DFT results

r²SCAN run on Mg2Co3Zn [R-3m, No. 166] finished: worst-axis ρ0λ = 14.5 ×10⁻¹⁶ Ω m², current spin polarization = 55 %
r²SCAN run on Na2ZnSnSe4 [Fmm2, No. 42] finished: formation enthalpy = -0.86 eV per atom
PET-MAD-S 1.6 (machine-learned potential) run on RbClF [I4/mmm, No. 139] finished: lowest zone-center optical phonon frequency (negative if imaginary) = 44.71 cm-1
r²SCAN run on La2Cu5Ga [Cmcm, No. 63] finished: interband part of Im ε(ω) at a photon energy of 3 eV = 11, interband part of Im ε(ω) at a photon energy of 5 eV = 6.0
LDA run on SrRh2Zn, film with its surfaces parallel to the (11-20) planes, about 11 Å thick (on the ordered crystal's own axes), with Co for the outermost Rh finished: density of states N(E) averaged over approximately EF ± 0.2 eV = 1.085 states/eV per atom, spin polarisation of the electronic states near the Fermi level = -57.54 %, max. atomic spin moment ms = 1.552 μ_B
MACE-MPA-0 (machine-learned potential) run on WCo2Ni [P4/mmm, No. 123] finished: incompressibility = 267 GPa
r²SCAN run on Fe2CoB3 [P-1] finished: average volume per atom = 8.0 Å³/atom
r²SCAN run on IrCuAl2 [Cmme] finished: spectral reflectance R(λ) at 450 nm = 48 %, spectral reflectance R(λ) at 550 nm = 51 %, spectral reflectance R(λ) at 633 nm = 54 %, spectral reflectance R(λ) at 650 nm = 54 %
r2SCAN+rVV10 run on amorphous silicon lanthanum zirconium oxide (Si0.5La0.25Zr0.25O1.875) (remark: a learned potential made the glass) finished: material density = 4.27 g/cm^3
r²SCAN run on La5MgSn3 [P6_3/mcm, No. 193], 119Sn Mössbauer spectrum finished: chemical isomer shift of tin relative to SnO2 or CaSnO3 = 1.90 mm/s, Mössbauer quadrupole splitting of tin = 0.55 mm/s, tin electric field gradient (Vzz) = -6.49 ×10²¹ V/m², Sn-site field-gradient asymmetry parameter = 0.42
HSE06 + SOC run on LiLaO2 [P21/c], holes finished: absolute Seebeck coefficient S(T = 300 K) at doping level N = 1e+18 cm⁻³ = 636 uV/K, absolute Seebeck coefficient S(T = 300 K) at doping level N = 1e+19 cm⁻³ = 438 uV/K, absolute Seebeck coefficient S(T = 300 K) at doping level N = 1e+20 cm⁻³ = 246 uV/K, absolute Seebeck coefficient S(T = 300 K) at doping level N = 1e+21 cm⁻³ = 91 uV/K
HSE12s run on MoB3 [R-3m], +0.8% biaxial strain in the (0001) plane finished: lowest zone-center optical phonon frequency (negative if imaginary) = 264.8 cm-1
r²SCAN run on NbNiCo4 [F-43m, No. 216] finished: formation enthalpy = -0.03 eV per atom
r2SCAN+rVV10 with HSE06 band edges run on BaB2Se4 [Cc, No. 9], beryllium-for-boron substitution (BeB), site 4a at 0.08 0.48 0.91 (remark: further charges may be stable) finished: charge-state transition level (0/−1) referenced to the VBM = 0.68 eV, charge-state transition level (0/−1) under the CBM = 2.25 eV
HSE06 run on VPd5As [P4/mmm, No. 123] (remark: doubtful: the cell isn't fully relaxed) finished: average volume per atom = 15.5 Å³/atom
r²SCAN run on LuPdGa2 [Cmcm, No. 63] finished: modulus of the palladium nuclear quadrupole coupling e²Qq/h = 61.7 MHz, highest ν_NQR(Pd) = 16.9 MHz, gallium electric field gradient (Vzz) = 3.85 ×10²¹ V/m², Ga-site field-gradient asymmetry parameter = 0.25, modulus of the gallium nuclear quadrupole coupling e²Qq/h = 15.9 MHz, highest ν_NQR(Ga) = 8.05 MHz